Simulation summary

Crystal & Symmetry & Method & Result \\
\hline
MgO & Pm$\bar{3}$n & PET-MAD-S 1.6 (machine-learned potential) & unit-cell volume 173.5 Å³; number of formula units Z 6 \\
H$_{3}$LuZr & R$\bar{3}$m & DFT-r2SCAN & unit cell volume (hexagonal axes, 60 atoms) 687.6 Å³ \\
Mg$_{3}$O$_{2}$S & P$\bar{3}$m1 & revPBE & unit-cell volume (6 atoms) 74.94 Å³; volume per atom 12.49 Å³ \\
AuCoFeV & Pmmm & PET-OMat-S (machine-learned potential) & cell volume (4 atoms) 52.50 Å³ \\
Br$_{6}$TaTe$_{2}$ & P$\bar{1}$ & r2SCAN+D4 & conventional cell volume (18 atoms) 607.1 Å³ \\
Hf2GeSi3 & C2 & DFT-r2SCAN & volume of the conventional unit cell (12 atoms) 196.4 Å³; volume per atom 16.37 Å³ \\
Ba3AlN3 & P-1 & DFT-HSE06 & conventional cell volume 283.4 Å³; number of atoms in the cell 14 \\
NiPd$_{4}$ & I4/mmm & SevenNet-0 (machine-learned potential) & unit cell volume (10 atoms) 146.3 Å³; volume per atom 14.63 Å³ \\
C2Cl16Si6 & P-1 & r2SCAN+D3(BJ)-ATM & conventional cell volume (Z = 1) 593.7 Å³ \\
Al$_{4}$Au$_{5}$Ir$_{9}$Mn$_{8}$ & Cmmm & DFT-r2SCAN & cell volume V 758.7 Å³; number of formula units Z 2 \\
Ge$_{3}$Te$_{4}$ & R$\bar{3}$m & rev-vdW-DF2 & cell volume (hexagonal axes, 21 atoms) 578.8 Å³ \\
BeCdSn$_{2}$P$_{4}$ & I$\bar{4}$ & DFT-r2SCAN & volume of the unit cell 360.6 Å³; number of formula units Z 2 \\
Al2ZnO4 spinel & Fd-3m & DFT-PBE & cell volume V (Z = 8) 546.8 Å³; volume per atom 9.764 Å³ \\
rock-salt GeS & - & DFT-PBE & unit cell volume (Z = 4) 160.8 Å³; volume per atom 20.09 Å³ \\
Li$_{2}$MgS$_{2}$Se$_{2}$Si & C2 & DFT-PBEsol & cell volume V 341.2 Å³; number of atoms in the cell 16; volume per atom 21.32 Å³ \\
CrHf$_{7}$O$_{16}$ & P1 & r2SCAN0 & volume of the unit cell (24 atoms) 269.3 Å³ \\